| Compound | Symmetry | Case | Method | Remark | Result |
|---|---|---|---|---|---|
| CaCuAl | P-62m | - | HISS | - | density of states within about 0.2 eV of the Fermi level 0.389 states/eV per atom |
| CoNiCu4 | Cm | (010) surface, 3.7 Å film | DFT (PBEsol) | - | density of states within about 0.2 eV of the Fermi level 0.993 states/eV per atom; largest spin moment on one atom 1.860 μB |
| rock-salt ScS | Fm-3m | -1.5% uniaxial strain along [001] | optB86b-vdW | - | density of states within about 0.2 eV of the Fermi level 0.520 states/eV per atom; mean Fermi velocity 7.315 10⁵ m/s; energy relative to the unstrained cell 3.644 meV/atom; uniaxial stress, positive in tension -4.366 GPa |
| ThSi2-type YSi2 | I41/amd | (001) plane strained biaxially by +1.5%, remaining dimensions unchanged | r2SCAN-L | - | density of states within about 0.2 eV of the Fermi level 0.432 states/eV per atom; energy relative to the unstrained cell 4.818 meV/atom; mean in-plane stress, positive in tension 2.800 GPa |
| CaPd5AlGa | I4mm | - | MS0 | - | density of states within about 0.2 eV of the Fermi level 0.352 states/eV per atom |
| SrPtAg4 | P-6m2 | - | TM | - | density of states within about 0.2 eV of the Fermi level 0.307 states/eV per atom |
| Ag9Li | Pmmm | - | optPBE-vdW | - | density of states within about 0.2 eV of the Fermi level 0.277 states/eV per atom |
| LuAs2P | Pm | - | WC | - | density of states within about 0.2 eV of the Fermi level 0.096 states/eV per atom |
| B2 PdAl | Pm-3m | -1.2% biaxial strain in the (001) plane | HSE06 hybrid DFT | - | density of states within about 0.2 eV of the Fermi level 0.258 states/eV per atom; mean Fermi velocity 12.75 10⁵ m/s |
| BaSrCaRuO6 | F-43m | - | DFT-LDA | not the ground state | density of states within about 0.2 eV of the Fermi level 0.609 states/eV per atom; spin polarisation near the Fermi level 32.93 %; largest spin moment on one atom 0.542 μB |
| MgCd3Ga5 | Fmm2 | - | HSEsol | - | density of states within about 0.2 eV of the Fermi level 0.321 states/eV per atom |
| NbTiMoS6 | P3m1 | - | optB86b-vdW | doubtful: the average over energy may be far from the value at the Fermi level itself, and can even change the other way | density of states within about 0.2 eV of the Fermi level 0.473 states/eV per atom |